Calculated properties

Formula, Symmetry, Functional, Remark, Bulk over shear modulus, Longitudinal sound speed [km/s], Transverse sound speed [km/s], Mean sound speed [km/s], Debye temperature [K], Minimum lattice thermal conductivity [W/(m K)]
triclinic C10H9BrCuNS, "P-1, triclinic", r2SCAN+rVV10, -, 2.58, 2.94, 1.49, 1.67, 223, 0.66
monoclinic antimony(III) oxide, "C2/m, monoclinic", r2SCAN+rVV10, -, 2.03, 2.91, 1.59, 1.77, 204, 0.51
rhombohedral In2SSc2, "R-3m, rhombohedral", r2SCAN, "metallic, and in good metals electrons carry most of the heat", 2.47, 4.49, 2.30, 2.58, 272, 0.63
cubic AgBa2Sb, "Fm-3m, cubic", r2SCAN+rVV10, -, 1.68, 3.16, 1.82, 2.02, 183, 0.35